Computed values

Compound, Space group, Functional, Result
Br4 Gd1 H2 Y1, #187, r2SCAN+rVV10, unit-cell volume 178.6 Å³; number of formula units Z 1; volume per atom 22.32 Å³
Hf1 O4 Ta1, #14, MACE-MPA-0 (machine-learned potential), volume of the unit cell (12 atoms) 148.1 Å³
B2 Co1 Fe1, #44, MACE-MPA-0 (machine-learned potential), volume of the conventional unit cell (Z = 2) 67.36 Å³; volume per atom 8.419 Å³
Au1 Cu1 Sn1, #139, vdW-DF3-opt2, volume of the unit cell 219.2 Å³; number of atoms in the cell 12